First-principles data

At the r2SCAN+U level, orthorhombic perovskite CaCrO3 shows a largest altermagnetic splitting of 0.14 eV, a mean altermagnetic splitting of 0.012 eV and a lead of the best altermagnetic order over the best other of 0.0 meV per magnetic atom.

According to DFT-r2SCAN, V3O4 [I41md] has a largest altermagnetic splitting of 0.16 eV and a mean altermagnetic splitting of 0.031 eV.

According to DFT-r2SCAN, LiRuO3 [R3c] has a largest altermagnetic splitting of 0.29 eV, a mean altermagnetic splitting of 0.064 eV and a lead of the best altermagnetic order over the best other of 58.8 meV per magnetic atom.

According to r2SCAN+U, MnTiO2(OH)2 [Fdd2] has a largest altermagnetic splitting of 0.14 eV, a mean altermagnetic splitting of 0.028 eV and a lead of the best altermagnetic order over the best other of 4.4 meV per magnetic atom.

According to DFT-r2SCAN, ZrRuO4 [I41md] has a largest altermagnetic splitting of 0.65 eV, a mean altermagnetic splitting of 0.220 eV and a lead of the best altermagnetic order over the best other of 14.5 meV per magnetic atom.